Simulation summary

| formula | symmetry | system | theory | remark | result | expt. |
|---|---|---|---|---|---|---|
| GeTe (110) [Fm-3m]/LiTa3O8 (110) [C2/c] stack | - | - | r²SCAN+rVV10 | - | work of separation 0.28 J/m²; shortest distance across 2.01 Å; interface dipole -0.61 eV | - |
| AuCuSe4 | P2/c | - | r²SCAN | - | reflectance (450 nm) 41 %; reflectance (550 nm) 41 %; reflectance (633 nm) 42 %; reflectance (650 nm) 42 % | - |
| NiSc3Y3 | C2/m | - | r²SCAN | - | states at the Fermi level 1.06 per eV per atom | - |
| In3PTe3(010) | Pmn2_1 | - | r²SCAN+rVV10 | - | surface energy 0.5 J/m² | - |
| ThMn4Al8 | I4/mmm | - | r²SCAN | - | largest atomic moment 2.94 μB; magnetisation 0.00 T; size of the spin polarisation at Fermi level 0.00 %; lead of parallel spins over the best other order -8 meV per magnetic atom | - |
| Mg2Cu3SbO6 | R-3c | electron transport | HSE06 with spin–orbit coupling | - | Seebeck coefficient at 900 K (doping 1e+18 per cm³) -575 μV/K; Seebeck coefficient at 900 K (doping 1e+19 per cm³) -378 μV/K; Seebeck coefficient at 900 K (doping 1e+20 per cm³) -190 μV/K | - |
| Ga4Zn3IrCa2 | P-4m2 | - | r²SCAN | - | volume 18 Å³ per atom | - |
| CuPd6V | P4/mmm | neutral missing vanadium atom (Va_V), V-rich regime | r²SCAN | - | unrelaxed formation energy 2.58 eV; change of net moment 1.3 μB | - |
| Al (110) [Fm-3m]/ZnS (110) [F-43m] interface | - | - | r²SCAN+rVV10 with HSE06 band edges | this method failed a lab check: a barrier's change between two metals on one substrate | electron barrier 1.20 eV; hole barrier 2.21 eV | Al on ZnS: Schottky barrier for electrons = 0.8 eV (300 K, n-type) |
| P41212 TeO2(110) on C2/c MgGeO3(11-1) | - | - | r²SCAN+rVV10 | - | work of separation 1.35 J/m²; shortest distance across 1.78 Å; interface dipole -1.07 eV | - |
| C30H28N2O14Zn3 | P-1 | - | r²SCAN+rVV10 | - | elastic constant (C24) -4.9 GPa; elastic constant (C25) 0.0 GPa; elastic constant (C26) 1.0 GPa; elastic constant (C34) -12.0 GPa; elastic constant (C35) -0.1 GPa; elastic constant (C36) -7.8 GPa | - |
| ordered Hf0.5Zr0.5O2 | Pc | missing oxygen atom next to an interstitial hydrogen atom (v_O–H_i), ordered alloy structure | r²SCAN | the atom fills the vacancy | transition level above valence band (+3/+1) 1.65 eV; transition level above valence band (+1/-1) 4.09 eV | - |